Calculated properties

| Compound | Symmetry | Theory | Result |
|---|---|---|---|
| Li2 Nb1 O6 Sb1 | R3 | PET-OMAD-S (machine-learned potential) | volume of the conventional unit cell (hexagonal axes) 314.0 Å³; number of formula units Z 3; volume per atom 10.47 Å³ |
| Rb2CuCl4 | Cmce | PBE+D3 | unit cell volume 786.5 Å³; number of formula units Z 4 |
| Mo6 N23 Ti18 | Pmmm | r2SCAN | unit cell volume (Z = 1) 457.8 Å³ |
| Ag1 Rh1 W2 | I4/mmm | SOGGA | volume of the unit cell (Z = 2) 119.9 Å³ |
| Fe3 Sn1 | Pm-3m | r2SCAN | volume of the unit cell (Z = 1) 55.96 Å³ |
| As2 Ca1 Ga1 Li1 | P3m1 | PET-MAD-S 1.6 (machine-learned potential) | cell volume 106.3 Å³; number of formula units Z 1; volume per atom 21.27 Å³ |
| Au3 K2 Pb1 | P63/mmc | r2SCAN | cell volume (Z = 2) 308.6 Å³; volume per atom 25.72 Å³ |
| CrSCl | Pmmn | PBE | unit cell volume 141.9 Å³; number of formula units Z 2 |
| B1 indium nitride | - | LDA | conventional cell volume (Z = 4) 99.19 Å³ |
| Ba2 S1 Se5 Zr2 | Amm2 | SevenNet-l3i5 (machine-learned potential) | unit cell volume 575.3 Å³; number of formula units Z 2 |
| Mo8 Ti1 V3 | P-4m2 | PET-OMat-S (machine-learned potential) | unit cell volume (12 atoms) 197.2 Å³ |
| Ag1 As2 Cu1 Sr2 | Amm2 | PBEsol | cell volume V 277.3 Å³; number of atoms in the cell 12; volume per atom 23.11 Å³ |
| Mg3Hf2ZrNi6 | Immm | r2SCAN+rVV10 | volume of the unit cell 350.5 Å³; number of formula units Z 2 |
| Mn3 O18 Te3 Y2 | P321 | r2SCAN+rVV10 | cell volume V 321.1 Å³; number of atoms in the cell 26; volume per atom 12.35 Å³ |
| Cu2 O2 S2 Sr2 Zn1 | I4/mmm | PBEsol | cell volume (Z = 2) 274.8 Å³; volume per atom 15.27 Å³ |
| Sc25 Te36 | C2/m | r2SCAN+rVV10 | conventional cell volume (122 atoms) 3576 Å³ |
| Ca2FeIrO6 | P21/c | r2SCAN | conventional cell volume (Z = 2) 226.2 Å³; volume per atom 11.31 Å³ |
| Sc4Ru3Pd | Cmmm | PBEsol | cell volume (Z = 2) 258.4 Å³; volume per atom 16.15 Å³ |
| C1 N2 Ta3 | Ama2 | PBEsol | cell volume (Z = 4) 274.9 Å³; volume per atom 11.45 Å³ |
| N1 Ni1 Ti3 | Cmcm | PBEsol | volume of the unit cell (Z = 4) 248.3 Å³; volume per atom 12.42 Å³ |
| LaAlO3 (lanthanum aluminate) | P63/mmc | PBE | volume of the conventional unit cell (Z = 2) 138.4 Å³ |
| Ir2 V1 Zn1 | P4/mmm | PET-MAD-S 1.6 (machine-learned potential) | unit cell volume (Z = 1) 54.77 Å³; volume per atom 13.69 Å³ |
| Ba2 Ge4 Pd5 | Fmmm | r2SCAN | unit cell volume 941.6 Å³; number of atoms in the cell 44 |
| Ga2 Rb2 Se1 Te3 | C2 | SevenNet-l3i5 (machine-learned potential) | unit cell volume 601.7 Å³; number of atoms in the cell 16 |